Calculated properties

| Crystal | Symmetry | System | Theory | Remark | Result |
|---|---|---|---|---|---|
| Au3Ga2Y | C2/m | - | r2SCAN meta-GGA | - | (ρλ)_max (worst transport axis) 30.0 ×10⁻¹⁶ Ω m² |
| InSiTe3 | C2/m | - | r²SCAN+rVV10 | without LO-TO splitting | highest-frequency Γ mode without LO–TO splitting 484 cm^-1 |
| Ga2In2N3Sb | R3m | under 16 GPa | DFT (PBEsol) | - | volume per atom 14.9 Å³/atom |
| Mo2PtSe4Te2 | P-6m2 | - | r²SCAN+D3(BJ) | - | ΔH_f -0.45 eV per atom |
| LiLaP4O12 | C2/c | - | r2SCAN meta-GGA | - | formation energy relative to the convex hull 0.0 meV atom⁻¹; cohesive energy (E_coh) 5.63 eV per atom; mass density 3.26 g cm⁻³ |
| Fe8GaTa3 | P3m1 | double counting: fixed, bands: pbesol, kelvin: 300 | PBEsol+DMFT at 300 K with a fixed double counting | - | relative DMFT spectral weight of the magnetic ions at the poorer gap edge (taken as 0 for no gap or a gap set by a wide band) 0.00 % |
| ordered Mg0.25Cd0.25Zn0.5Se | I-42m | - | r2SCAN meta-GGA | - | ΔH_f -0.97 eV per atom |
| Mg6Sn2Sr | P4/mmm | - | r2SCAN meta-GGA | - | (ρλ)_max (worst transport axis) 20.9 ×10⁻¹⁶ Ω m² |